Calculated properties

We ran r2SCAN meta-GGA on C1 N2 O2 Sm2 in No. 164 and found that its cell volume per atom is 15.0 Å^3/atom.

We ran r2SCAN meta-GGA on Sc4In2O in I4/mmm (remark: the crystal is unstable) and found that its energy liberated by reaction with solid Al is 0.74 eV per Al atom.

When B2 Mg1 O6 Ra2 in No. 166 is calculated with r2SCAN shifted to the HSE06 gap, the threshold energy for direct absorption of 1 per micrometer is 6.53 eV, the calculated excess of the optical onset over the energy gap is 0.46 eV, the threshold energy for direct absorption of 10 per micrometer is 7.64 eV, the 589 nm absorption coefficient due to k-conserving transitions is 0.00 per μm and the maximum theoretical PV efficiency for a 0.5-micrometer-thick absorber (direct absorption only) is 0.0 %.

When Cd2 Cs4 Si1 Sn1 in No. 38 is calculated with DFT (PBEsol), the lowest zone-center optical phonon frequency (negative if imaginary) is 31.66 cm⁻¹.

We ran r2SCAN meta-GGA on LaRu2B2 in I4/mmm and found that its 5d orbital population per La atom (occupied states) is 1.8, its DOS-weighted average of E − E_F over occupied La 5d states is -2.76 eV, its 4f orbital population per La atom (occupied states) is 0.2, its DOS-weighted average of E − E_F over occupied La 4f states is -2.06 eV, its 4d orbital population per Ru atom (occupied states) is 7.2 and its DOS-weighted average of E − E_F over occupied Ru 4d states is -2.86 eV.

When Fe6 Ge6 Mg1 in No. 191 is calculated with Meep, on r2SCAN, the WGP extinction ratio at 365 nm is 40.6 dB and the wire-grid transmittance T at λ = 365 nm is 63 %.

When Mn1 O6 Ta1 V1 in No. 163 is calculated with r2SCAN+U, the energy above the ground-state hull is 89 meV/atom, the density is 6.34 g/cm³ and the formation enthalpy with spin-orbit coupling is -2.583 eV per atom.

We ran r2SCAN meta-GGA on Ag5 Pt3 in No. 166 and found that its shear modulus is 47.0 GPa, its Young's modulus E is 128 GPa, its ν is 0.37, its density is 14.3 g/cm³, its bulk modulus −V(∂P/∂V) is 159 GPa and its A^U is 1.2.